HSE06 run on rutile (TiO₂), point defect Cl_O (remark: further charges may be stable) finished: emission FWHM at room temperature for hole capture in charge state 0 = 0.63 eV
r²SCAN with HSE06 band edges run on cubic Ba₂YTaO₆, point defect Vac_O (remark: further charges may be stable; The perfect crystal gains by a distortion that a defect or a carrier set off in another calculation, so it is probably unstable at 0 K, and these numbers are for the undistorted form) finished: emission FWHM at room temperature for hole capture in charge state +1 = 0.63 eV
HSE06 run on OI-HfO₂, point defect Ni_Hf finished: PL band width W(300 K) for electron capture by the -1 state = 0.65 eV
r²SCAN+rVV10 with HSE06 band edges run on InAsS₄ (space group I4̄, #82), point defect Sn_In (remark: further charges may be stable) finished: emission FWHM at room temperature for hole capture in charge state -1 = 0.48 eV
r²SCAN with HSE06 band edges run on beta-MgMoO4 (space group C2/m), Nb on Mo's site, site 4i at 0.27 0 0.91 finished: PL band width W(300 K) for electron capture by the 0 state = 0.62 eV
r²SCAN with HSE06 band edges run on Ba₂WO₃F₄ (space group Cc, #9), point defect Vac_Ba, site 4a at 0 0.12 0 finished: PL band width W(300 K) for electron capture by the -1 state = 0.82 eV
r²SCAN with HSE06 band edges run on M'-type LuTaO₄, point defect Taᵢ finished: emission FWHM at room temperature for hole capture in charge state +4 = 0.71 eV
r²SCAN with HSE06 band edges run on Sr₂MgTeO₆ (space group C2/m, #12), point defect Vac_Mg finished: PL band width W(300 K) for electron capture by the -1 state = 0.76 eV
r²SCAN with HSE06 band edges run on La₃AlO₆ (space group Cmc2₁, #36), point defect Cl_O, site 4a at 0 0.45 0.69 (remark: further charges may be stable) finished: emission FWHM at room temperature for hole capture in charge state -1 = 0.65 eV
r²SCAN with HSE06 band edges run on rhombohedral BaTiO₃, point defect Ta_Ti (remark: further charges may be stable) finished: emission FWHM at room temperature for hole capture in charge state 0 = 0.48 eV
r²SCAN with HSE06 band edges run on Hf₃O₃N₂ (space group Cm, #8), point defect S_N, site 2a at 0.82 0 0.06 finished: emission FWHM at room temperature for hole capture in charge state 0 = 0.60 eV
r²SCAN with HSE06 band edges run on chalcopyrite Ga₀.₅Al₀.₅As, point defect Si_Ga (remark: further charges may be stable) finished: emission FWHM at room temperature for hole capture in charge state -1 = 0.61 eV
r²SCAN+rVV10 with HSE06 band edges run on α-ZrI₂ (space group P2₁/m, #11), point defect Te_I, site 2e at 0.95 0.25 0.65 finished: emission FWHM at room temperature for hole capture in charge state -1 = 0.17 eV
r²SCAN with HSE06 band edges run on LuAG (Lu₃Al₅O₁₂), point defect Zr_Lu finished: emission FWHM at room temperature for hole capture in charge state 0 = 0.67 eV
r²SCAN+rVV10 with HSE06 band edges run on Zn₃BeTe₄ (space group P4̄3m, #215), point defect Cr_Zn finished: PL band width W(300 K) for electron capture by the 0 state = 0.21 eV
r²SCAN+rVV10 with HSE06 band edges run on rock-salt CaSe, point defect Eu_Ca finished: PL band width W(300 K) for electron capture by the +1 state = 0.29 eV
HSE06 run on rutile GeO₂ (space group P4₂/mnm, #136), point defect N_O finished: emission FWHM at room temperature for hole capture in charge state -1 = 0.71 eV
r²SCAN with HSE06 band edges run on ordered Ga₀.₂₅Al₀.₇₅P (space group P4̄3m, #215), vanadium replacing Ga finished: PL band width W(300 K) for electron capture by the +1 state = 0.25 eV
r²SCAN with HSE06 band edges run on Sc₂TeO₆ (space group P4₂/mnm, #136), point defect Sc_Te finished: PL band width W(300 K) for electron capture by the -2 state = 0.70 eV
r²SCAN with HSE06 band edges run on β-Ga₂O₃, point defect Na_Ga, site 4i at 0.34 0 0.19 (remark: further charges may be stable) finished: PL band width W(300 K) for electron capture by the -1 state = 0.65 eV
r²SCAN with HSE06 band edges run on CuAlSeS (space group I212121), F on S's site finished: emission FWHM at room temperature for hole capture in charge state -1 = 0.37 eV
r²SCAN with HSE06 band edges run on BaAl(BO₃)F₂ (space group P6̄2c, #190), point defect Si_B finished: emission FWHM at room temperature for hole capture in charge state -1 = 0.85 eV
r²SCAN with HSE06 band edges run on Bi₂MgO₄ (space group C2/m, #12), point defect Sn_Bi finished: emission FWHM at room temperature for hole capture in charge state -1 = 0.58 eV
HSE06 run on YAl₃N₄ (space group Cm, #8), point defect Nᵢ finished: emission FWHM at room temperature for hole capture in charge state -1 = 0.69 eV